First-principles data

Task: estimate the rigid-ion Morse (force field) result for hexagonal ordered Mg0.75Zn0.25O (space group P-6m2, hexagonal) (+0.75% biaxial strain in the (0001) plane).
Answer: elastic strain energy 1.012 meV/atom and direction-averaged in-plane stress σip (positive for tension) 1.900 GPa

Task: estimate the r2SCAN shifted to the HSE06 gap result for tetragonal Ba2Ag2ZnO2Se2 (space group I4/mmm, tetragonal).
Answer: ordinary refractive index at 589 nm 2.56 and refractive index nc at 589 nm 2.86

Q: What does r2SCAN+rVV10 give for C4H22Cl3NdO10 (space group P-1)?
A: The rigidity modulus is 11.2 GPa, the E-modulus is 29.8 GPa, the Poisson's ratio (μ) is 0.32, the ρ_calc is 2.16 g/cm3, the bulk modulus of elasticity is 26.9 GPa and the universal anisotropy index (5G_V/GR + KV/KR − 6) is 0.80.

Q: What does DFT-PBEsol give for C15 HfV2 (space group Fd-3m)?
A: The ΔHf is 0.0 eV/atom.

Task: estimate the rev-vdW-DF2 result for hexagonal PF3 (space group P63, hexagonal) (at 1 GPa).
Answer: volumetric change -13.11 %

Q: What does DFT-r2SCAN give for trigonal Cs3In2F9 (space group P-3m1, trigonal)?
A: The atomic volume is 20 Å3/atom.

Task: estimate the r2SCAN+rVV10 result for rhombohedral C18H48GeSi4 (space group R3, rhombohedral).
Answer: electron band mass 1.00 m0

Q: What does r2SCAN+rVV10 give for LiGa(111) grown on ε-GaSe(0001)?
A: The shortest nearest-neighbor distance across the interface is 2.70 Å and the interface dipole potential is -0.61 eV.

Task: estimate the DFT-r2SCAN result for monoclinic ordered AlSiAs0.75P0.25 (space group Cm, monoclinic).
Answer: static dielectric constant 11

Task: estimate the DFT-HSE06 result for the O vacancy in ilmenite TiSnO3 (remark: further charges may be stable).
Answer: charge-state transition level (2+/+) referenced to the VBM 0.80 eV, charge-state transition level (2+/+) under the CBM 1.09 eV, charge-state transition level (+/0) referenced to the VBM 1.15 eV and charge-state transition level (+/0) under the CBM 0.74 eV

Task: estimate the r2SCAN+rVV10 result for monoclinic AgNO2 (space group C2, monoclinic).
Answer: mean Ag Bader volume 18.2 Å3, mean N Bader volume 8.4 Å3 and mean O Bader volume 12.1 Å3

Q: What does r2SCAN+rVV10 give for ilmenite NiTiO3 (+1.5% uniaxial strain along [1-100]) (remark: not the ground state)?
A: The largest local magnetic moment (spin contribution) is 1.653 μB, the elastic strain energy is 1.699 meV/atom and the tension-positive uniaxial stress is 3.657 GPa.
As measured, unstrained NiTiO3 (trigonal, R-3) has an ordered moment of 2.2 μB (for Ni, 4.2 K).

Task: estimate the DFT-r2SCAN result for Pt9Ga2Sb (space group P4/mmm).
Answer: mean Bader charge on platinum atoms -0.34 e, mean Bader charge on gallium atoms 0.99 e and mean Bader charge on antimony atoms 1.10 e

Q: What does DFT-r2SCAN give for cubic ordered Mo3Ga0.5Al0.5 (space group Pm-3, cubic)?
A: The 4d orbital population per Mo atom (occupied states) is 5.3, the DOS-weighted average of E − EF over occupied Mo 4d states is -2.72 eV, the 4s orbital population per Ga atom (occupied states) is 1.0, the DOS-weighted average of E − EF over occupied Ga 4s states is -7.75 eV, the 4p orbital population per Ga atom (occupied states) is 2.3 and the DOS-weighted average of E − EF over occupied Ga 4p states is -3.45 eV.

Task: estimate the DFT-HSE06 result for GaVMoO6 (space group P42nm).
Answer: largest absolute integrated magnetization in any V atomic sphere 0.83 μB and largest absolute integrated magnetization in any Mo atomic sphere 0.53 μB

Task: estimate the DFT-r2SCAN result for cubic ordered Ba0.25Sr0.75O (space group Pm-3m, cubic) (at 300 K).
Answer: cubic force at classical thermal amplitudes (% of harmonic) 16, percentage contribution of four-phonon processes to the scattering of heat-carrying phonons 16 and percentage contribution of tunneling to thermal conductivity 8